Calculated properties

BaSrZn2Ge2 [P-3m1] by DFT (PBEsol) (remark: doubtful) -> room-temperature resistivity 74.9 uOhm cm
Co$_{2}$AlSi$_{2}$ [P$\bar{3}$m1] by r2SCAN meta-GGA -> room-temperature resistivity 8.4 uOhm cm
NiIrZn$_{2}$ [P4/mmm] by PBEsol+SOC -> room-temperature resistivity 6.0 uOhm cm
Ti$_{2}$AlC MAX phase by DFT (PBEsol) -> room-temperature resistivity 11.2 uOhm cm; vs expt.: resistivity 22.6 μΩ cm (298 K, electrical conductivity)
ordered NiGe$_{0.5}$Si$_{0.5}$ [Pmc2$_{1}$] by r2SCAN meta-GGA -> room-temperature resistivity 10.0 uOhm cm
ZrHf$_{2}$Ru$_{3}$ [P4/mmm], at the lattice parameters of ZrTi$_{2}$Ru$_{3}$ by r2SCAN meta-GGA -> room-temperature resistivity 4.6 uOhm cm
SrZnInGe$_{2}$ [Imm2] by r2SCAN meta-GGA -> room-temperature resistivity 22.2 uOhm cm
YPtSn [P$\bar{6}$2m] by PBEsol+SOC -> room-temperature resistivity 34.0 uOhm cm